{"compound": "YZnSn", "space_group": "No. 194", "system": "electron carriers", "method": "HSE06 + spin-orbit coupling", "S at carrier concentration 1e+18 cm⁻³ and T = 600 K [μV/K]": -20, "S at carrier concentration 1e+19 cm⁻³ and T = 600 K [μV/K]": -20, "S at carrier concentration 1e+20 cm⁻³ and T = 600 K [μV/K]": -20, "S at carrier concentration 1e+21 cm⁻³ and T = 600 K [μV/K]": -20}
{"compound": "MgScGaS₄", "space_group": "No. 62", "system": "Mg 2p3/2", "method": "HSE06", "core-electron binding energy (CEBE) measured from the VB top [eV]": 49.10}
{"compound": "K₂AgFeF₆", "space_group": "No. 148", "method": "r2SCAN+U", "energy separation to the next valence band of the same spin [eV]": 0.18}
{"compound": "Mn₆O₁₁F", "space_group": "No. 1", "method": "r2SCAN+U shifted to the HSE06 gap", "zero-frequency electronic refractive index": 2.82, "high-frequency dielectric constant": 7.97, "real refractive index (589 nm)": 3.33, "long-wavelength birefringence": 0.237, "birefringence at a wavelength of 589 nm": 0.673, "direct absorption onset at α = 1 μm⁻¹ [eV]": 1.81}